[WC] cubic Cs2RbAgF6 (Fm-3m): cell volume = 821.8 Å³, number of atoms in the cell = 40
[GGA-PBE] orthorhombic BaSi (Cmcm): unit cell volume = 255.1 Å³, number of formula units Z = 4, volume per atom = 31.89 Å³